According to HSE06 + spin-orbit coupling, mobile holes (h⁺) in AgAs₂ [P2₁/c, No. 14] has a highest power factor normalised by the relaxation time at 300 K with a Seebeck coefficient of magnitude no less than 100 microvolts per K of 20 ×10¹⁰ W/(m K² s).
At the r²SCAN + spin-orbit coupling level, holes in Mg2HgZnS4 [I-42m] shows a (PF/τ)_max (300 K) of 21 ×10¹⁰ W/(m K² s), a (PF/τ)_max (600 K) of 55 ×10¹⁰ W/(m K² s) and a (PF/τ)_max (900 K) of 77 ×10¹⁰ W/(m K² s).